First-principles data

r2SCAN predicts that CaBeNbN3 (P21/m) has an electron effective mass m* of 0.81 m_e. rMS-RPBEl predicts that Fr3HBrCl (C2/m) has an electron effective mass m* of 0.48 m_e. r²SCAN+U+rVV10 gives Fe2PdBr6Cl2 (P-3) an electron effective mass m* of 2.50 m_e. r2SCAN gives GaSc<sub>3</sub>Li<sub>4</sub>S<sub>8</sub> (No. 166) an electron effective mass m* of 0.38 m_e. OFR2 gives PtSnHfS<sub>6</sub> (No. 156) an electron effective mass m* of 0.54 m_e. r²SCAN+rVV10 predicts that InLiRb<sub>2</sub>P<sub>2</sub> (No. 72) has an electron effective mass m* of 0.23 m_e. r²SCAN+rVV10 predicts that MnCs<sub>2</sub>F<sub>2</sub>Cl<sub>4</sub> (No. 139) has an electron effective mass m* of 1.06 m_e. r²SCAN+rVV10 gives C<sub>8</sub>H<sub>5</sub>ClN<sub>2</sub>O<sub>6</sub> (No. 2) an electron effective mass m* of 9.40 m_e.